crystal, symmetry, system, theory, mean in-plane stress σ_∥ (positive = tensile) [GPa]
sodium hexafluorophosphate, Fm-3m, "(001) biaxial strain, ε = +4.5%", PBEsol, 1.700